## ordered Sr0.5Ca1.5SnO4 [No. 6]
PBEsol results
remark: doubtful
hole mass (harmonic mean over directions): 2.365 m_e

## C6H4N2Se [No. 14]
SOGGA11 results
remark: doubtful
hole mass (harmonic mean over directions): 5.371 m_e

## Pt1 S10 Sn2 Zr2 [No. 164]
LDA results
hole mass (harmonic mean over directions): 1.458 m_e

## CsPbSb [P63mc]
r2SCAN results
hole mass (harmonic mean over directions): 0.343 m_e